Calculated properties

When MoF5 (molybdenum(V) fluoride) in C2/m, monoclinic is calculated with MS2, the magnetic moment is 0.00 μB per atom.

When SrRuFeO6 in P-31c, trigonal (-4.5% biaxial strain in the (0001) plane) is calculated with AM05, the magnetic moment is 0.42 μB per atom.